Calculated properties

We ran vdW-DF2 on rhombohedral Na$_3$Li(SO$_4$)$_2$·6H$_2$O (R3c) and found that its unit cell volume (hexagonal axes, Z = 6) is 1920 Å³.
When epsilon-FeSi-type nickel monosilicide is calculated with r2SCAN, the cell volume V (8 atoms) is 89.00 Å³.
We ran TM on hexagonal LaPtCu$_4$ (P$\bar{6}$m2) and found that its unit cell volume is 95.09 Å³ and its number of atoms in the cell is 6.
We ran r2SCAN on tetragonal Si$_3$CGe$_2$ (I$\bar{4}$m2) and found that its unit cell volume (12 atoms) is 205.0 Å³.
When hexagonal Ru$_6$GaGe (P$\bar{6}$m2) is calculated with MS-B86bl, the conventional cell volume is 109.5 Å³ and the number of formula units Z is 1.
When tetragonal Na$_2$InAlSe$_4$ (I$\bar{4}$) is calculated with r2SCAN, the volume of the unit cell is 450.9 Å³ and the number of formula units Z is 2.
We ran revPBE on face-centered cubic titanium and found that its volume of the unit cell is 71.08 Å³, its number of atoms in the cell is 4 and its volume per atom is 17.77 Å³.
We ran r2SCAN on rhombohedral Ir$_2$Sn$_3$Ge (R3m) and found that its unit cell volume (hexagonal axes) is 369.7 Å³ and its number of formula units Z is 3.
When tetragonal Cs$_2$LiSbBr$_6$ (P4/mmm) is calculated with PBEsol, the unit cell volume (10 atoms) is 343.7 Å³.
When monoclinic CsCu$_3$TiS$_4$ (P2) is calculated with r2SCAN+rVV10, the volume of the conventional unit cell is 216.9 Å³ and the number of formula units Z is 1.
When triclinic HgVO$_3$ (P$\bar{1}$) is calculated with HSEsol, the unit-cell volume (Z = 2) is 152.4 Å³.
We ran rev-vdW-DF2 on hexagonal Ta$_2$NiAl$_3$ (P6$_3$/mmc) and found that its unit cell volume is 175.9 Å³ and its number of formula units Z is 2.
When monoclinic TiV$_2$O$_7$ (P2$_1$/c) is calculated with r2SCAN+U, the cell volume (Z = 4) is 705.6 Å³.
We ran HSE06 on tetragonal TiW$_5$Al$_2$ (P$\bar{4}$m2) and found that its cell volume V (8 atoms) is 122.6 Å³.
We ran PBEsol on cubic MgPd$_2$Zn (Pm$\bar{3}$m) and found that its cell volume V is 232.5 Å³ and its number of atoms in the cell is 16.
We ran PET-OMAD-S (machine-learned potential) on orthorhombic LaAlGe$_2$ (Cmcm) and found that its volume of the unit cell is 349.5 Å³ and its number of atoms in the cell is 16.
When HfZn3 (Fm-3m) is calculated with r2SCAN, the unit cell volume is 251.0 Å³, the number of atoms in the cell is 16 and the volume per atom is 15.69 Å³.
When monoclinic GdVAs$_{30}$Te$_{16}$Se$_{32}$ (Cm) is calculated with r2SCAN+rVV10, the unit cell volume (Z = 2) is 4162 Å³.
We ran r2SCAN+rVV10 on α-NiS (P63/mmc) and found that its volume of the unit cell (4 atoms) is 55.44 Å³.
When cubic lead nickel tungstate (Fm$\bar{3}$m) is calculated with SCAN, the cell volume V is 492.7 Å³ and the number of atoms in the cell is 40.
We ran r2SCAN+rVV10 on tetragonal Tl$_3$BiCl$_6$ (P4$_2$/m) and found that its volume of the unit cell is 580.4 Å³, its number of atoms in the cell is 20 and its volume per atom is 29.02 Å³.
When monoclinic SrPbZrNbO$_6$ (P2/m) is calculated with MACE-MPA-0 (machine-learned potential), the unit-cell volume (10 atoms) is 141.2 Å³.
We ran r2SCAN+SOC on monoclinic YNi$_3$ZnAl (P2/m) and found that its volume of the conventional unit cell (6 atoms) is 87.10 Å³.
We ran MACE-MPA-0+D3(BJ) (machine-learned potential) on KScSn2O6 (P4/mmm) and found that its unit cell volume (10 atoms) is 129.2 Å³ and its volume per atom is 12.92 Å³.